Computed values

CsOs2O6 [Fd-3m]
functional: r²SCAN
ΔEf: -1.37 eV/atom

AgNb3S8V [R3m, No. 160]
functional: r2SCAN + SOC
vanadium orbital moment m_orb for S ∥ c: -0.011 Bohr magnetons
V orbital magnetic moment (spin quantization axis along a): -0.008 Bohr magnetons

Hf6Li2MgN12Zr3 [P-3m1, No. 164]
functional: r²SCAN
cell volume per atom: 11.3 Å^3/atom

Hf2Rh3In [P-3m1]
functional: r²SCAN
Fermi-level density of states: 0.75 per eV per atom

BCMo2 [Cmcm, No. 63]
functional: r²SCAN
single-crystal elastic constant C44: 179 GPa
single-crystal elastic constant C55: 266 GPa
single-crystal elastic constant C66: 183 GPa

CoLiMnO4 [Imma, No. 74]
functional: r2SCAN+U
mean net atomic charge of Li from Bader analysis: 0.90 e
mean net atomic charge of Co from Bader analysis: 1.50 e
mean net atomic charge of Mn from Bader analysis: 2.00 e
mean net atomic charge of O from Bader analysis: -1.10 e

As2NiO6 [P-31m, No. 162]
functional: HSE06
theoretical minimum direct band gap: 5.00 eV

B4 OZn, complex of N at the O position and Mg at the Zn position (NO–MgZn)
functional: HSE06
remark: the host may rearrange around Mg_Zn–N_O(+3); the host may rearrange around N_O(+3)
pair binding energy ((Mg(Zn)-N(O))^{+3} formed from Mg(Zn)^{0} + N(O)^{+3}, positive = bound): -0.19 eV

Al2GeSe [I-42d], Se on Al's site
functional: HSE06
charge-state transition level (+1/0) referenced to the VBM: 0.30 eV
charge-state transition level (+1/0) under the CBM: 1.51 eV
charge-state transition level (0/-1) referenced to the VBM: 0.79 eV
charge-state transition level (0/-1) under the CBM: 1.02 eV

BaCaCl6Mg [P-31c, No. 163]
functional: r2SCAN+rVV10 shifted to the HSE06 gap
refractive index at 589 nm (E ⊥ c): 1.69
index of refraction for c-polarized light (589 nm): 1.68

monolayer ZrSe2 on Zn(10-10)
functional: r2SCAN+rVV10
change in vacuum level upon adsorption of the 2D material: 0.719 eV

Au2IrPd6Zn9(010) slab [Cmmm, No. 65]
functional: r²SCAN
surface energy per unit area: 1.40 J/m²